| crystal | symmetry | system | method | remark | result |
|---|---|---|---|---|---|
| CsK2NpO4 | C2/m | - | hybrid DFT (HSE06) | - | theoretical band gap Eg 2.79 eV |
| Ga2 Ni2 Sn1 | P-3m1, #164 | (0001) in-plane biaxial strain of -4.5%, no out-of-plane cell relaxation | DFT (r2SCAN) | - | lowest ω_opt(Γ) (< 0 if imaginary) 138.8 cm⁻¹ |
| Fe6 O1 | P-31m, #162 | - | PBEsol+DMFT | - | largest screened d-shell local moment in the paramagnetic phase 2.228 μ_B; instantaneous d-shell moment (maximum over sites) 2.627 μ_B |
| Cd1 Cl8 Ir1 Na2 | P2/m, #10 | - | r²SCAN+rVV10 | - | electron effective mass for density of states calculations 12 m_e; effective density of states in the conduction band at room temperature 1.1e+21 cm^-3; E(next same-spin CB) − E(lowest CB) 2.08 eV; effective hole mass 4.2 m_e; effective hole mass for density of states calculations 3.8 m_e; NV (300 K) 1.9e+20 cm^-3 |
| Pd2 Ta1 Te3 | P21/m, #11 | - | r²SCAN+rVV10 | - | total DOS at the Fermi energy calculated with SOC 0.38 per eV per atom |
| C8H6CrO4 | P-1, #2 | - | r²SCAN+rVV10 | - | effective electron mass along a direction 11° from [010] 13 m_e; effective mass of electrons at an angle of 12° to the crystallographic a axis 33 m_e |
| Ga3Al2B10P15 | P1 | close pair | r²SCAN+D3(BJ) | doubtful: the reference from which the result counts may be unsound | binding energy Eb of the defect pair (negative for attraction) 0.150 eV |
| pyrope (Mg3Al2Si3O12) | - | - | DFT (r2SCAN) | - | atomisation energy per atom 6.12 eV atom⁻¹ |
| marcasite-type ruthenium ditelluride | Pnnm, #58 | - | DFT (r2SCAN) | - | thermal pressure coefficient along the a axis at room temperature 2.6 MPa/K; thermal pressure coefficient along the b axis at room temperature 2.8 MPa/K; compressive thermal stress along c per unit temperature rise in a fixed cell at room temperature 2.3 MPa/K |
| C2 Hf2 Zr1 | Immm, #71 | - | SG4 | - | average DOS within approximately ±0.2 eV of the Fermi level 0.447 states/eV per atom |
| Ga2 La1 Mg3 | C2/m, #12 | - | DFT (r2SCAN) | - | imaginary dielectric function ε2 (interband only) at 0.5 eV 51; imaginary dielectric function ε2 (interband only) at 0.75 eV 44; imaginary dielectric function ε2 (interband only) at 1 eV 36; imaginary dielectric function ε2 (interband only) at 1.25 eV 34; imaginary dielectric function ε2 (interband only) at 1.5 eV 33; imaginary dielectric function ε2 (interband only) at 2 eV 26 |
| Y2NiRhGa4 | Amm2 | - | DFT (r2SCAN) | - | shear modulus 44.2 GPa; Young modulus 116 GPa; Poisson's ratio 0.31; mass per unit volume 7.26 g/cc; bulk modulus 97.0 GPa; elastic anisotropy (universal index) 1.3 |
| calcium metavanadate | C2/m, #12 | Cl on the O site, Wyckoff site 4i, x = 0.09, y = 0, z = 0.73 | r²SCAN with HSE06 band edges | - | charge-state transition level (0/+1) referenced to the VBM 2.59 eV; charge-state transition level (0/+1) under the CBM 1.92 eV |
| Be1 Cd1 S2 | P-4m2, #115 | temperature: 300 K | DFT (r2SCAN) | - | ω at 50% κph accumulation (100 nm grains) 87 cm⁻¹; ω at 90% κph accumulation (100 nm grains) 235 cm⁻¹ |
| Ag1 Ti2 | I4/mmm, #139 | Re on the Ti site, 1 out of 18 | MS1 | - | average DOS within approximately ±0.4 eV of the Fermi level 0.844 states/eV per atom |
| Co12 N3 Zn4 | Im-3m, #229 | - | DFT (r2SCAN) | - | total magnetic moment per atom 0.78 Bohr magnetons per atom |